Calculated properties

Calculations on an Ag interstitial in Li<sub>3</sub>Cd<sub>28</sub>VSe<sub>32</sub> (space group P-43m) with r2SCAN+rVV10 yield a binding energy of one added Ag atom of 0.06 eV, a volume that one added Ag atom takes up of 9.5 Å³ and a change of the cell's net moment with one Ag atom added of 1 μB.